First-principles data

* Zn₂CoPoO₆ in #15: r2SCAN+U E_above_hull 79 meV per atom, calculated density 6.77 g/cc, formation energy with SOC -1.222 eV per atom
* KNaSO4 in P3m1: r²SCAN valence-band hole effective mass within the ab plane 7.1 mₑ, mh* (∥ c) 6.7 mₑ
* NbRhSi in Pnma: HSE06 + SOC intrinsic Seebeck coefficient at room temperature with DOS scattering -2 μV/K, intrinsic Seebeck coefficient at 600 K with DOS scattering -12 μV/K, intrinsic Seebeck coefficient at 900 K with DOS scattering -15 μV/K
* La2PtO4 in Cmce: r²SCAN electric field gradient Vzz at La 10.3 ×10²¹ V/m², EFG asymmetry parameter η at the La site 0.03, magnitude of CQ(La) 51.1 MHz, highest La NQR frequency 10.9 MHz